First-principles data

## PaHTeI (#160)
HSE06 results
highest Pa on-site moment magnitude within atom-centered spheres: 0.81 Bohr magnetons

## CaPbCoF6 (P-31c)
HSE06 results
highest Co on-site moment magnitude within atom-centered spheres: 2.66 Bohr magnetons

## VTc2O9 (#36)
HSE06 results
highest V on-site moment magnitude within atom-centered spheres: 0.63 Bohr magnetons
highest O on-site moment magnitude within atom-centered spheres: 0.12 Bohr magnetons

## NaMo2O2(PO4)(P2O7) (#2)
HSE06 results
highest Mo on-site moment magnitude within atom-centered spheres: 0.42 Bohr magnetons

## C2H8Br3CuNO (P-1)
HSE06 results
highest Cu on-site moment magnitude within atom-centered spheres: 0.58 Bohr magnetons

## KCuCo3O8 (#12)
HSE06 results
highest Cu on-site moment magnitude within atom-centered spheres: 1.07 Bohr magnetons
highest Co on-site moment magnitude within atom-centered spheres: 1.03 Bohr magnetons
highest O on-site moment magnitude within atom-centered spheres: 0.17 Bohr magnetons

## Ag(OH)F (P212121)
HSE06 results
highest Ag on-site moment magnitude within atom-centered spheres: 0.52 Bohr magnetons

## Ca2MnRhO6 (#12)
HSE06 results
highest Mn on-site moment magnitude within atom-centered spheres: 2.59 Bohr magnetons
highest Rh on-site moment magnitude within atom-centered spheres: 0.56 Bohr magnetons

## Li2VOF4 (#9)
HSE06 results
highest V on-site moment magnitude within atom-centered spheres: 0.74 Bohr magnetons

## RbKRu2S4 (C2)
HSE06 results
highest Ru on-site moment magnitude within atom-centered spheres: 1.23 Bohr magnetons

## RbAg2TiF8 (#2)
HSE06 results
highest Ag on-site moment magnitude within atom-centered spheres: 0.30 Bohr magnetons
highest F on-site moment magnitude within atom-centered spheres: 0.16 Bohr magnetons

## Bi5FeTi3O15 (#4)
HSE06 results
highest Fe on-site moment magnitude within atom-centered spheres: 3.98 Bohr magnetons
highest O on-site moment magnitude within atom-centered spheres: 0.13 Bohr magnetons